Simulation summary

Heusler Co2FeSi(110) was studied in DFT (r2SCAN) (remark: on (110), with the saddle 0.06 eV below the gas), where its r2SCAN activation energy for H2 dissociation from the gas phase equals 0 eV.